At the r²SCAN + SOC level, Hf3Fe2Co7 (R-3m) shows a magnetocrystalline anisotropy constant of 0.55 MJ/m³, a magnetocrystalline energy of 0.061 meV per magnetic atom, a μ₀H_K of 1.4 T, a magnetic hardness parameter √(K/(μ₀M_s²)) of 0.86, an upper bound on (BH)_max of 184 kJ/m³ and a spin magnetization of 0.96 T.